Simulation summary

DFT-HSE06 gives hydrogen hopping between interstitial positions in ordered ferroelectric Hf₀.₅Zr₀.₅O₂ (charge state -1) (remark: this method missed its lab check) a [0 0 1] migration barrier of 0.81 eV.
RPA+ on HSE06's orbitals predicts that silicon hopping between interstitial positions in zincblende GaSb (charge state +2) (remark: The program warned of gap_may_close) has a barrier to long-range migration in 3D of 1.40 eV.